crystal, symmetry, functional, result
Ir3Ga4Al, P-4n2, r²SCAN, unit cell volume (32 atoms) 480.0 Å³
tetragonal Al5PSb4, "I-4, No. 82", SCAN, unit cell volume 545.8 Å³; number of formula units Z 2
monoclinic PbSnPd6In4, "C2/m, No. 12", PET-OMat-S (machine-learned potential), unit cell volume 453.4 Å³; number of atoms in the cell 24
takedaite (calcium orthoborate), -, r2SCAN+rVV10, unit cell volume (hexagonal axes) 747.8 Å³; number of formula units Z 6
tetragonal ordered Zr0.75Hf0.25S2, "P-4m2, No. 115", GGA-PBEsol, cell volume 239.2 Å³; number of atoms in the cell 12
matlockite-type BaFI, P4/nmm, GGA-PBE, unit cell volume (Z = 2) 183.3 Å³
tetragonal Nb2TaSi2, "P4/mbm, No. 127", PET-OMAD-S (machine-learned potential), volume of the unit cell 155.2 Å³; number of formula units Z 2
LaBiO2Br2, P4mm, rev-vdW-DF2, unit-cell volume (Z = 1) 126.2 Å³
orthorhombic Zn3Cu3Pd2, "Pmmm, No. 47", r²SCAN, unit cell volume 104.2 Å³; number of formula units Z 1
cubic PtGeSi, "F-43m, No. 216", HSE, unit cell volume 202.9 Å³; number of atoms in the cell 12
monoclinic Zn3CdS4, "Pm, No. 6", GGA-PBEsol, unit-cell volume 163.9 Å³; number of formula units Z 1
Ba3CrN3, P63/m, r²SCAN, volume of the unit cell 328.0 Å³; number of formula units Z 2